DFT results

Na2Ni(C5O5)2·6H2O in P-1 was studied in r2SCAN+U+rVV10, where its bulk over shear modulus equals 2.67, its longitudinal sound speed equals 4.48 km/s, its transverse sound speed equals 2.24 km/s, its mean sound speed equals 2.51 km/s, its Debye temperature equals 349 K and its minimum lattice thermal conductivity equals 1.1 W/(m K).